First-principles data

[r2SCAN] Sc4Hf2Zr (space group Immm): shear modulus = 45.0 GPa, Young's modulus = 112 GPa, Poisson ratio = 0.24, density = 6.29 g/cm³, hydrostatic bulk modulus = 72.6 GPa, universal anisotropy index = 0.33
[r2SCAN] Ba4Ge3O10 (space group I4/mmm), uniaxial strain ε = -0.75% along [110]: lowest optical phonon at the zone centre (negative if imaginary) = 65.90 cm⁻¹
[r2SCAN+U+rVV10] RbBa2MnCl8 (space group P-1): mean Bader basin volume (Rb) = 29.1 Å³, mean Bader basin volume (Ba) = 26.3 Å³, mean Bader basin volume (Mn) = 9.6 Å³, mean Bader basin volume (Cl) = 32.1 Å³
[r2SCAN] Rh2AuIn4 (space group R-3m): unscreened plasma energy of free electrons = 5.09 eV, least unscreened plasma energy over polarisations = 4.27 eV, lowest plasmon = 12.09 eV, plasmonic quality −ε1/ε2 at 633 nm = 0.43, sunlight absorbed by an opaque piece = 33 %, daylight through a 10 nm film = 27 %
[r2SCAN] Y3AuC (space group Pnma): field gradient Vzz (C) = 0.26 ×10²¹ V/m², field gradient's asymmetry (C) = 0.76
[r2SCAN] TiVMoCo (space group P4mm): states at the Fermi level per eV per atom of its element (Ti 3d) = 0.51, states at the Fermi level per eV per atom of its element (V 3d) = 0.91, states at the Fermi level per eV per atom of its element (Mo 4d) = 0.68, states at the Fermi level per eV per atom of its element (Co 3d) = 0.37
[PET-OMat-S (machine-learned potential)] CaAgGa3 (space group I4mm): volume = 20.7 Å³ per atom
[r2SCAN] KBa2P5O15 (space group Pc): elastic constant (C44) = 20.1 GPa, elastic constant (C55) = 26.3 GPa, elastic constant (C66) = 24.3 GPa, elastic constant (C15) = 1.8 GPa, elastic constant (C25) = 0.1 GPa, elastic constant (C35) = 7.1 GPa
[r2SCAN] Be2Cd4SeTe5 (space group P3m1): volume = 29.8 Å³ per atom
[r2SCAN+rVV10] Pu2NI3 (space group C2/m): energy of formation = -1.51 eV per atom
[r2SCAN] TiAu4In (space group Pmmm): nearest neighbours (Au–Au) = 2.76 Å, nearest neighbours (Ti–Au) = 2.83 Å, nearest neighbours (Au–In) = 2.91 Å
[r2SCAN+U] Rb2AgPuCl6 (space group I4/m): other spins edge below the valence band top = 0.58 eV, other spins edge above the conduction band bottom = 1.56 eV
[r2SCAN] Rh2Zr2O7 (space group Fd-3m): energy above hull = 79 meV/atom, cohesive energy = 6.20 eV/atom, density = 6.91 g/cm³
[PBEsol] ordered Rb0.8K0.2H (space group R-3m), (0001) in-plane biaxial strain of -2%: lowest optical phonon at the zone centre (negative if imaginary) = 34.34 cm⁻¹, mean electronic relative permittivity = 2.973, long-wavelength refractive index (mean over directions) = 1.724, birefringence (extraordinary less ordinary index) = 0.004
[r2SCAN, intrinsic part, bands filled at 300 K] LiLa2Ir4Ge3 (space group P-4m2): spin Hall conductivity in r2SCAN with the spin along its own flow = 146 ħ/e S/cm, spin Hall conductivity in r2SCAN = 247 ħ/e S/cm
[r2SCAN] PtCrRhO6 (space group P-31c): mean Bader charge (Pt) = 1.72 e, mean Bader charge (Cr) = 2.01 e, mean Bader charge (Rh) = 1.69 e, mean Bader charge (O) = -0.90 e
[r2SCAN with HSE06 band edges] BiSnSbO6 (space group P312), W_Sb (remark: further charges may be stable): unpaired electrons (charge +1) = 0.00, unpaired electrons (charge 0) = 1
[r2SCAN] antiperovskite Ca3PbO (space group Pm-3m): bulk modulus = 58 GPa
[HSE06] Ag2NiGeS4 (space group P1): electronic permittivity = 6.68, refractive index = 2.58, birefringence = 0.151, reflectance below the gap = 0.195, electronic polarisability = 26.0 Å³ per formula unit
[r2SCAN+rVV10] RbYHgBr6 (space group P-31c): mean Bader basin volume (Rb) = 29.7 Å³, mean Bader basin volume (Y) = 14.8 Å³, mean Bader basin volume (Hg) = 21.2 Å³, mean Bader basin volume (Br) = 42.0 Å³
[r2SCAN+U] Co3Fe4(PO4)6 (space group P-1) (remark: without LO-TO splitting): top optical phonon = 1204 cm⁻¹
[r2SCAN] Li2MgZnN2 (space group R3m): energy of formation = -0.59 eV per atom
[HSE06] Hg2CdZnS4 (space group I-42m): computed least direct gap = 1.37 eV, computed band gap with spin-orbit coupling = 1.36 eV, computed least direct gap with spin-orbit coupling = 1.36 eV
[r2SCAN] Li2O2 (space group P-62m): largest shear thickness coupling k2 = 1.2 %, largest clamped film e31f = 0.28 C/m², largest harvesting figure = 1.3 GPa